According to r²SCAN shifted to the HSE06 gap, AgBClF4 (space group P4/nmm) has an E_onset (direct absorption, α = 10/μm) of 1.53 eV and an ideal solar conversion efficiency of a 0.5 micron thick PV cell without phonon-assisted absorption of 28.9 %.
At the r²SCAN shifted to the HSE06 gap level, Ga8O8Pt (space group Fm-3m) shows an E_onset (direct absorption, α = 10/μm) of 3.69 eV, a direct optical absorption coefficient α at λ = 589 nm of 0.00 per μm and an ideal solar conversion efficiency of a 0.5 micron thick PV cell without phonon-assisted absorption of 5.5 %.